First-principles data

With r2SCAN meta-GGA, we obtain for monoclinic Mn2AlGe2 (space group P2_1/m, monoclinic) a magnetic moment of 0.00 μB per formula unit.
Calculations on CrB-type SrGe with r2SCAN meta-GGA yield a net moment of 0.00 μB/formula unit.